First-principles data

orthorhombic Al5PtRhSr [Imm2] was studied in r2SCAN, where its unscreened plasma energy of free electrons equals 4.87 eV, its least unscreened plasma energy over polarisations equals 4.04 eV, its lowest plasmon equals 14.88 eV, its plasmonic quality −ε1/ε2 at 633 nm equals 0.67, its sunlight absorbed by an opaque piece equals 37 % and its daylight through a 10 nm film equals 37 %.
hexagonal AlN2ZnZr4 [P-6m2] was studied in r2SCAN, where its unscreened plasma energy of free electrons equals 2.75 eV, its least unscreened plasma energy over polarisations equals 2.28 eV, its lowest plasmon equals 15.08 eV, its sunlight absorbed by an opaque piece equals 44 %, its daylight through a 10 nm film equals 25 % and its width of hyperbolic range equals 0.00 eV.
Within r2SCAN, tetragonal BaPd2Sc [P4/mmm] is found to have a unscreened plasma energy of free electrons of 4.36 eV, a least unscreened plasma energy over polarisations of 3.48 eV, a lowest plasmon of 9.34 eV, a plasmonic quality −ε1/ε2 at 633 nm of 0.46, a sunlight absorbed by an opaque piece of 44 % and a daylight through a 10 nm film of 36 %.
tetragonal AgGe2LaZn [I-4m2] was studied in r2SCAN, where its unscreened plasma energy of free electrons equals 4.32 eV, its least unscreened plasma energy over polarisations equals 3.88 eV, its lowest plasmon equals 13.51 eV, its sunlight absorbed by an opaque piece equals 46 %, its daylight through a 10 nm film equals 24 % and its width of hyperbolic range equals 0.00 eV.
orthorhombic AuLa2Se [Cmcm] was studied in r²SCAN+rVV10, where its unscreened plasma energy of free electrons equals 3.20 eV, its least unscreened plasma energy over polarisations equals 1.43 eV, its lowest plasmon equals 12.01 eV, its plasmonic quality −ε1/ε2 at 633 nm equals 0.56, its sunlight absorbed by an opaque piece equals 47 % and its daylight through a 10 nm film equals 57 %.
tetragonal Al2GaSc [P4/mmm] was studied in r2SCAN, where its unscreened plasma energy of free electrons equals 6.03 eV, its least unscreened plasma energy over polarisations equals 5.95 eV, its lowest plasmon equals 15.23 eV, its sunlight absorbed by an opaque piece equals 39 %, its daylight through a 10 nm film equals 10 % and its width of hyperbolic range equals 0.00 eV.
Within r2SCAN, LaMg2P2 [P-3m1] is found to have a unscreened plasma energy of free electrons of 3.49 eV, a least unscreened plasma energy over polarisations of 0.75 eV, a lowest plasmon of 14.34 eV, an interband onset of 0.50 eV, a sunlight absorbed by an opaque piece of 64 % and a daylight through a 10 nm film of 68 %.
monoclinic Ag2AuTe2 [C2/m] was studied in r²SCAN+rVV10, where its unscreened plasma energy of free electrons equals 4.58 eV, its least unscreened plasma energy over polarisations equals 1.31 eV, its lowest plasmon equals 11.46 eV, its interband onset equals 0.43 eV and its sunlight absorbed by an opaque piece equals 51 %.
Within r2SCAN, tetragonal PbPt2Yb2 [P4/mbm] is found to have a unscreened plasma energy of free electrons of 3.23 eV, a least unscreened plasma energy over polarisations of 3.09 eV, a lowest plasmon of 13.68 eV, a plasmonic quality −ε1/ε2 at 633 nm of 0.22, a sunlight absorbed by an opaque piece of 37 % and a daylight through a 10 nm film of 26 %.
Within r2SCAN, hexagonal Ni12P7Y2 [P-6] is found to have a unscreened plasma energy of free electrons of 1.94 eV, a least unscreened plasma energy over polarisations of 1.24 eV, a lowest plasmon of 19.93 eV, a plasmonic quality −ε1/ε2 at 633 nm of 0.00, a sunlight absorbed by an opaque piece of 46 % and a daylight through a 10 nm film of 33 %.
Within r2SCAN, tetragonal ordered La2Mg0.5Zn2.5 [P4/mmm] is found to have a unscreened plasma energy of free electrons of 3.61 eV, a least unscreened plasma energy over polarisations of 2.85 eV, a lowest plasmon of 11.76 eV, a plasmonic quality −ε1/ε2 at 633 nm of 0.59, a sunlight absorbed by an opaque piece of 32 % and a daylight through a 10 nm film of 23 %.
Within r2SCAN, Ta4NiAl [P4/mcc] is found to have a unscreened plasma energy of free electrons of 2.30 eV, a least unscreened plasma energy over polarisations of 2.01 eV, a lowest plasmon of 19.52 eV, a sunlight absorbed by an opaque piece of 42 %, a daylight through a 10 nm film of 20 % and a width of hyperbolic range of 0.00 eV.
Within r2SCAN, orthorhombic Ag2La2Pd [Amm2] is found to have a unscreened plasma energy of free electrons of 3.50 eV, a least unscreened plasma energy over polarisations of 3.03 eV, a lowest plasmon of 10.62 eV, a plasmonic quality −ε1/ε2 at 633 nm of 0.41, a sunlight absorbed by an opaque piece of 42 % and a daylight through a 10 nm film of 42 %.
tetragonal Ag3AuBa2Zn4 [P-4m2] was studied in r2SCAN, where its unscreened plasma energy of free electrons equals 4.44 eV, its least unscreened plasma energy over polarisations equals 3.75 eV, its lowest plasmon equals 7.82 eV, its plasmonic quality −ε1/ε2 at 633 nm equals 0.56, its sunlight absorbed by an opaque piece equals 30 % and its daylight through a 10 nm film equals 27 %.
rhombohedral Al8MgPt6 [R-3] was studied in r2SCAN, where its unscreened plasma energy of free electrons equals 5.16 eV, its least unscreened plasma energy over polarisations equals 4.39 eV, its lowest plasmon equals 18.50 eV, its sunlight absorbed by an opaque piece equals 45 %, its daylight through a 10 nm film equals 38 % and its width of hyperbolic range equals 0.00 eV.
orthorhombic Cu2PtSi [Imm2] was studied in r2SCAN, where its unscreened plasma energy of free electrons equals 5.89 eV, its least unscreened plasma energy over polarisations equals 5.76 eV, its lowest plasmon equals 18.29 eV, its plasmonic quality −ε1/ε2 at 633 nm equals 0.32, its sunlight absorbed by an opaque piece equals 38 % and its daylight through a 10 nm film equals 26 %.
tetragonal CaMg2 [I4/mmm] was studied in r2SCAN, where its unscreened plasma energy of free electrons equals 5.68 eV, its lowest plasmon equals 9.97 eV, its plasmonic quality −ε1/ε2 at 633 nm equals 1.5, its sunlight absorbed by an opaque piece equals 23 %, its daylight through a 10 nm film equals 34 % and its width of hyperbolic range equals 0.00 eV.
Within r²SCAN+rVV10, Y2RhBi [P21/m] is found to have a unscreened plasma energy of free electrons of 1.98 eV, a least unscreened plasma energy over polarisations of 1.15 eV, a lowest plasmon of 13.54 eV, a sunlight absorbed by an opaque piece of 50 %, a daylight through a 10 nm film of 28 % and a width of hyperbolic range of 0.00 eV.
Within r2SCAN, tetragonal Al2MgPd3 [P4/mmm] is found to have a unscreened plasma energy of free electrons of 7.19 eV, a least unscreened plasma energy over polarisations of 6.24 eV, a lowest plasmon of 16.72 eV, a plasmonic quality −ε1/ε2 at 633 nm of 2.3, a sunlight absorbed by an opaque piece of 25 % and a daylight through a 10 nm film of 59 %.
Within r2SCAN, Zr4VFe5 [P4/mmm] is found to have a unscreened plasma energy of free electrons of 3.75 eV, a least unscreened plasma energy over polarisations of 2.14 eV, a lowest plasmon of 17.12 eV, a sunlight absorbed by an opaque piece of 41 %, a daylight through a 10 nm film of 22 % and a width of hyperbolic range of 0.00 eV.
orthorhombic CoPt [Pmma] was studied in r2SCAN, where its unscreened plasma energy of free electrons equals 6.22 eV, its least unscreened plasma energy over polarisations equals 5.85 eV, its plasmonic quality −ε1/ε2 at 633 nm equals 0.35, its sunlight absorbed by an opaque piece equals 33 %, its daylight through a 10 nm film equals 15 % and its mean interband ε2 from 800 to 2500 nm equals 35.
monoclinic Ag5Ir2La4 [P2/m] was studied in r2SCAN, where its unscreened plasma energy of free electrons equals 2.50 eV, its least unscreened plasma energy over polarisations equals 2.11 eV, its lowest plasmon equals 11.18 eV, its plasmonic quality −ε1/ε2 at 633 nm equals 0.23, its sunlight absorbed by an opaque piece equals 43 % and its daylight through a 10 nm film equals 30 %.
tetragonal CuGa2Pt9 [P4/mmm] was studied in r2SCAN, where its unscreened plasma energy of free electrons equals 4.86 eV, its least unscreened plasma energy over polarisations equals 4.29 eV, its lowest plasmon equals 21.44 eV, its sunlight absorbed by an opaque piece equals 35 %, its daylight through a 10 nm film equals 13 % and its width of hyperbolic range equals 0.00 eV.
Within r2SCAN, monoclinic In2Ni4Y3 [C2/m] is found to have a unscreened plasma energy of free electrons of 3.45 eV, a least unscreened plasma energy over polarisations of 2.56 eV, a lowest plasmon of 12.89 eV, a plasmonic quality −ε1/ε2 at 633 nm of 0.17, a sunlight absorbed by an opaque piece of 40 % and a daylight through a 10 nm film of 28 %.